DFT results

CsMg2Zn2Bi3 [R-3m] | GGA-PBEsol | unit cell volume (hexagonal axes) 754.7 Å³ | number of atoms in the cell 24
trigonal AgAuNiSn [P3m1] | r²SCAN | unit cell volume 70.51 Å³ | number of formula units Z 1
AlB2-type TiB2 [P6/mmm] | PET-OMAD-S (machine-learned potential) | unit cell volume (Z = 1) 25.12 Å³
Ti9Mn3CN2 [P-3m1] | GGA-PBEsol | unit cell volume (15 atoms) 203.0 Å³
cubic Cr3Ge [Fm-3m] | WC (remark: doubtful) | unit cell volume (Z = 4) 193.1 Å³
monoclinic YScTa2O8 [C2] | GGA-PBE | unit cell volume 285.8 Å³ | number of atoms in the cell 24 | volume per atom 11.91 Å³
monoclinic In5Sb3As2 [C2] | GGA-PBEsol | unit cell volume 638.2 Å³ | number of formula units Z 2
α-Tb | r2SCANh | unit cell volume (2 atoms) 66.68 Å³
Mo6C5 [C2/m] | GGA-PBE | unit cell volume (Z = 2) 250.9 Å³
tetragonal ThPt2B2C [I4/mmm] | PET-MAD-S 1.6 (machine-learned potential) | unit cell volume 156.5 Å³ | number of atoms in the cell 12
monoclinic Cs3RbAu2P2 [Pm] | GGA-PBEsol | unit cell volume 260.8 Å³ | number of formula units Z 1
full-Heusler LiIrGa2 | GGA-PBEsol | unit cell volume 217.2 Å³ | number of formula units Z 4
Cs2LiAl3F12 [R-3m] | r²SCAN | unit cell volume (hexagonal axes) 736.6 Å³ | number of atoms in the cell 54
Na2AgCuBr6 [P1] | r2SCAN+rVV10 | unit cell volume (Z = 1) 262.7 Å³
monoclinic Gd12BiNb3O28 [C2/m] | r²SCAN | unit cell volume 1216 Å³ | number of formula units Z 2
tetragonal Zr2Si [I4/mcm] | AM05 | unit cell volume (12 atoms) 225.9 Å³
B2 ZrRu | B3LYP | unit cell volume (2 atoms) 35.48 Å³
tetragonal TeO2 [P-421m] | r2SCAN+rVV10 | unit cell volume 101.4 Å³ | number of formula units Z 2
β-Sn [I41/amd] | PET-MAD-S 1.6 (machine-learned potential) | unit cell volume 110.3 Å³ | number of atoms in the cell 4
orthorhombic Pb3CdSn2Se6 [Cmmm] | GGA-PBEsol | unit cell volume (24 atoms) 639.8 Å³
orthorhombic Th2ZnSi3 [Imm2] | r²SCAN | unit cell volume 249.0 Å³ | number of atoms in the cell 12
monoclinic Cs2Cd2BrCl5 [Cm] | GGA-PBEsol | unit cell volume (20 atoms) 580.7 Å³ | volume per atom 29.03 Å³
tetragonal SrTaNiAs2 [I-4m2] | MACE-MPA-0 (machine-learned potential) | unit cell volume (Z = 2) 213.3 Å³
tetragonal ordered In0.4Ga0.6Sb [I-4m2] | SevenNet-l3i5 (machine-learned potential) | unit cell volume 649.7 Å³ | number of atoms in the cell 20 | volume per atom 32.49 Å³
Li3Hf6N8 [P-3m1] | r²SCAN | unit cell volume (17 atoms) 188.0 Å³
rhombohedral YMn2In [R3m] | r²SCAN (remark: doubtful: it relaxed to a cell whose proportions differ from the given one's by over 8%) | unit cell volume (hexagonal axes) 272.0 Å³ | number of atoms in the cell 12
triclinic Sn2VTe4 [P-1] | PET-OMat-S (machine-learned potential) | unit cell volume 210.7 Å³ | number of formula units Z 1
orthorhombic Sr3Ca3Zn2 [Pmm2] | GGA-PBEsol | unit cell volume 567.9 Å³ | number of formula units Z 2
monoclinic Cs2Cd2SPo2 [C2/m] | PET-MAD-S 1.6 (machine-learned potential) | unit cell volume (Z = 2) 548.7 Å³ | volume per atom 39.20 Å³
D019 LaAl3 | optB86b-vdW | unit cell volume 176.9 Å³ | number of atoms in the cell 8
trigonal HfSSe [P-3m1] | DFT-LDA | unit cell volume 132.2 Å³ | number of atoms in the cell 6
orthorhombic AgIn2Au [Cmmm] | PET-OMat-S (machine-learned potential) | unit cell volume (Z = 2) 175.9 Å³ | volume per atom 21.99 Å³